crystal & space group & theory & cell volume (4 atoms) [Å³] & volume per atom [Å³] \\
\hline
Pd & Fm-3m & PBE & 61.50 & 15.37 \\